film of SbW on a-HfO2 / r2SCAN (remark: a learned potential made the glass; this method failed a lab check: effective work function on HfO₂) / gate electrode EWF 4.467 eV
C9H10CeNO12 (P-1) / r²SCAN+rVV10 / effective mass of electrons 6.80 m_e
MgCd3S4 (C2/m) / HSE06 / calculated Eg (direct) 1.762 eV
Rh2O3(II)-type indium oxide, H(i), in the growth that favours it most / r²SCAN with HSE06 band edges / E_form (EF at midgap) -0.47 eV
Li4TlSbO6 (No. 5) / r2SCAN / b-axis electron effective mass 0.43 m_e / electron m* at 7° relative to the a axis 0.47 m_e / conduction-band effective mass at 7° from the normal to the (001) plane 0.57 m_e
MnPt2Zn8(010) surface (No. 71), 10.5 Å film / HISS (remark: not the ground state) / magnetic moment per atom 0.39 μ_B/atom
IrWO6 (No. 14) / r2SCAN / maximum on-site magnetic moment 0.62 Bohr magnetons / magnetic polarization J 0.00 T / spin polarization ratio at the Fermi energy (absolute value) 0.00 % / ferromagnetic stabilization energy relative to the lowest competing magnetic order -84 meV per magnetic atom
Pb5ZnGa6S15 (No. 40) / HSE06 / calculated smallest direct gap 3.10 eV / calculated band gap with SOC 2.65 eV / calculated lowest direct bandgap including spin-orbit interaction 2.65 eV [lab value: band gap = 2.32 eV (orthorhombic)]
orthorhombic antimony trioxide (No. 56), n-type carriers / HSE06 + spin-orbit coupling / maximum S²σ/τ at 300 K 5.6 ×10¹⁰ W/(m K² s) / maximum S²σ/τ at 600 K 16 ×10¹⁰ W/(m K² s) / maximum S²σ/τ at 900 K 29 ×10¹⁰ W/(m K² s)
Rb3YV2O8 (P-3m1) / r2SCAN / B0 49 GPa
Ag2BeSiSe4 (No. 31) / HSE06 / calculated bandgap energy 1.85 eV
NbFe4Si2 (No. 136) / r²SCAN + spin-orbit coupling / orbital contribution to the Nb magnetic moment with spins oriented along the a axis -0.004 Bohr magnetons
La2ZnSb4 (P-4m2) / r²SCAN+rVV10 / resistivity–mean free path product along the worst axis 65.8 ×10⁻¹⁶ Ω m²
CsBa2Cr2F11 (No. 139) / r²SCAN+U and HSE06 / highest LO frequency of the IR-active modes 648 cm⁻¹
TiNbCu2Sn4 (No. 99) / r2SCAN / calculated bandgap energy 0.00 eV
La2Pd4GaGe3 (No. 115) / r2SCAN / Ga quadrupolar coupling constant CQ (absolute value) 22.2 MHz / Ga NQR frequency ν_NQR (highest line) 11.1 MHz
VCr3Mo2Ge2 (No. 5) / r2SCAN / density of states within about 0.4 eV of the Fermi energy 0.621 states/eV per atom / mixing enthalpy with respect to R32 Cr3Mo3Ge2 and R32 V3Cr3Ge2 -2.705 meV/atom
BaThF6 (No. 225) / HISS (remark: without LO-TO splitting) / highest Γ-point phonon frequency 556 cm⁻¹
KPtSn3 (No. 107) / r2SCAN / plasma frequency ωp 4.14 eV / Fermi velocity vF (rms) 6.40 ×10⁵ m/s / ρ0λ product 20.2 ×10⁻¹⁶ Ω m² / lowest Drude plasma frequency 3.99 eV / largest intraband plasma frequency 4.21 eV / resistivity–mean free path product along the best axis 19.9 ×10⁻¹⁶ Ω m²
Mn4GaSe8 (No. 216) / r2SCAN (remark: metallic, and in good metals electrons carry most of the heat) / K/μ 2.07 / longitudinal sound velocity 3.97 km/s / shear wave velocity 2.15 km/s / mean acoustic wave velocity 2.40 km/s / Debye temperature 255 K / minimum lattice thermal conductivity 0.58 W/mK
Ba6N3Se (P21/m) / r²SCAN+rVV10 / magnetic polarization J 0.012 T / P(EF) 21 %
InSbSe (No. 10) / r²SCAN+rVV10 / B0 29 GPa
K2CaCdP2 (No. 72) / r²SCAN+rVV10 / effective mass of electrons 0.27 m_e
RbBiCoF6 (No. 143) / r²SCAN+U / Co local moment 2.63 Bohr magnetons